Q: What does HSE06 give for a cadmium interstitial in CdZnTe₂ (P3m1, No. 156) (remark: further charges may be stable)?
A: The trap level Et − Ev (+/2+) is 0.88 eV, the trap depth Ec − Et (+/2+) is 0.81 eV, the trap level Et − Ev (0/+) is 1.25 eV and the trap depth Ec − Et (0/+) is 0.44 eV.

Task: estimate the r2SCAN with HSE06 band edges result for N on O's site in α-TeO2 (P41212).
Answer: number of unpaired spins in charge state +3 0.00, number of unpaired spins in charge state +2 1, number of unpaired spins in charge state +1 0.00 and number of unpaired spins in charge state -1 0.00

Task: estimate the r²SCAN result for Sr3CaBr8 (I4/mmm).
Answer: mean atomic volume 32.9 Å^3/atom

Task: estimate the r²SCAN result for ScNbRh₄ (F-43m, No. 216).
Answer: ρ 9.627 g/cm3, average nearest-neighbor distance ⟨dNN⟩ 2.700 Å, a-axis lattice constant 7.238 Å and ⟨dNN⟩ (Rh site, 6-fold coordination) 2.559 Å